{"formula": "PdTiO4", "sg": "I41md", "case": "interstitial Pd", "xc": "r²SCAN with HSE06 band edges", "remark": "further charges may be stable", "number of unpaired electrons in the +4 charge state": 0.00, "number of unpaired electrons in the +3 charge state": 1}
{"formula": "ZnSc2O4", "sg": "Fd-3m", "case": "interstitial Sc", "xc": "r²SCAN with HSE06 band edges", "remark": "further charges may be stable", "number of unpaired electrons in the +3 charge state": 0.00, "number of unpaired electrons in the +2 charge state": 1, "number of unpaired electrons in the +1 charge state": 0.00}
{"formula": "orthorhombic SrSnS₃ (strontium tin sulfide)", "sg": "Pnma", "case": "substitutional fluorine impurity at the sulfur site (F_S), site 4c at 0.2 0.25 0.79", "xc": "r²SCAN with HSE06 band edges", "number of unpaired electrons in the +1 charge state": 0.00, "number of unpaired electrons in the 0 charge state": 1, "number of unpaired electrons in the -1 charge state": 0.00}
{"formula": "tetragonal Sr₃O(CO₄)", "sg": "I4/mcm", "case": "substitutional chlorine impurity at the oxygen site (Cl_O), site 16l at 0.12 0.62 0.33", "xc": "r²SCAN with HSE06 band edges", "number of unpaired electrons in the +1 charge state": 0.00, "number of unpaired electrons in the 0 charge state": 1, "number of unpaired electrons in the -1 charge state": 0.00}
{"formula": "cubic ordered In₁.₅Ga₀.₅O₃", "sg": "Ia-3", "case": "substitutional cobalt impurity at the gallium site (Co_Ga)", "xc": "r²SCAN with HSE06 band edges", "number of unpaired electrons in the +2 charge state": 2, "number of unpaired electrons in the +1 charge state": 1, "number of unpaired electrons in the 0 charge state": 0.00, "number of unpaired electrons in the -1 charge state": 3}
{"formula": "monoclinic ordered Mg₀.₅Cd₀.₅Te", "sg": "Cm", "case": "substitutional lithium impurity at the cadmium site (Li_Cd), site 2a at 0.5 0 0.5", "xc": "r²SCAN+rVV10 with HSE06 band edges", "remark": "further charges may be stable", "number of unpaired electrons in the 0 charge state": 1, "number of unpaired electrons in the -1 charge state": 0.00}